{"compound": "Li3Ag2AuAt6", "space_group": "P31m", "method": "PET-MAD-S 1.6 (machine-learned potential)", "volume of the unit cell (12 atoms) [Å³]": 450.4}
{"compound": "CuUVO6", "space_group": "P21/c", "method": "r²SCAN", "volume of the unit cell [Å³]": 595.8, "number of formula units Z": 4}
{"compound": "β-Ag8SnSe6", "method": "HSEsol", "remark": "it relaxed far from the starting structure", "volume of the unit cell [Å³]": 672.0, "number of atoms in the cell": 30}
{"compound": "Co6TiSiGe5", "space_group": "P6mm", "method": "MACE-MPA-0 (machine-learned potential)", "volume of the unit cell (Z = 1) [Å³]": 168.2}
{"compound": "Ni6CoSi7", "space_group": "P4/mmm", "method": "HSE06", "volume of the unit cell [Å³]": 151.7, "number of formula units Z": 1, "volume per atom [Å³]": 10.84}
{"compound": "Li2MgTl", "space_group": "Fm-3m", "method": "PBEsol", "volume of the unit cell [Å³]": 295.5, "number of formula units Z": 4, "volume per atom [Å³]": 18.47}
{"compound": "BaPtAl", "space_group": "P-6m2", "method": "PET-OMat-S (machine-learned potential)", "volume of the unit cell (3 atoms) [Å³]": 83.22}
{"compound": "Dy2PdZn16", "space_group": "R3m", "method": "r²SCAN", "volume of the unit cell (hexagonal axes) [Å³]": 877.8, "number of formula units Z": 3}